1. CaScMn2Ge2 [P-3m1]: optB86b-vdW+SOC (remark: another spin order may be lower) net moment per formula unit 6.57 μB